With HSE06+SOC, we obtain for conduction electrons in wurtz-stannite Cu2HgSiS4 a peak relaxation-time-normalized power factor at room temperature of 2.0 ×10¹⁰ W/(m K² s), a peak relaxation-time-normalized power factor at 600 K of 6.7 ×10¹⁰ W/(m K² s) and a peak relaxation-time-normalized power factor at 900 K of 19 ×10¹⁰ W/(m K² s).
With DD-RSH-CAM, we obtain for La2STeH2 (space group P-3m1) (uniaxial strain ε = +3% along [1-100]) a calculated smallest valence-to-conduction band gap at the same k-point of 2.560 eV.
Calculations on Tl3GdBr6 (space group C2) with r2SCAN+rVV10 yield a saturation magnetization of 0.21 T.
With PET-MAD-S 1.6+D3(BJ) (machine-learned potential), we obtain for Cs2Rb2OAt2 (space group I4/mmm) a lowest optical-branch frequency at the BZ center (negative for an imaginary mode) of 27.56 cm⁻¹.
Calculations on a sulfur-on-cadmium antisite (SCd) in CdBeS2 (space group I-42d) with HSE yield an E(+/0) - E_VBM of 0.66 eV, an E_CBM - E(+/0) of 2.87 eV, an E(0/-) - E_VBM of 2.18 eV, an E_CBM - E(0/-) of 1.34 eV, an E(-/2-) - E_VBM of 2.39 eV and an E_CBM - E(-/2-) of 1.13 eV.
With r²SCAN, we obtain for SnTiO3 (space group I4/m) an effective mass of electrons of 1.08 m0.
Calculations on MgNiAl (space group Pnma) with r²SCAN yield a CIE 1976 lightness of 83, an a* value of 1, a CIELAB b* (+ yellow, − blue) of 7 and a C* of 7.
Calculations on Sc3AuN (space group Imma) with r²SCAN yield a Sc 3d electron count per atom (filled states) of 1.8, an occupied Sc 3d band center relative to the Fermi level of -2.07 eV, an Au 5d electron count per atom (filled states) of 9.5, an occupied Au 5d band center relative to the Fermi level of -4.89 eV, a N 2p electron count per atom (filled states) of 4.3 and an occupied N 2p band center relative to the Fermi level of -3.98 eV.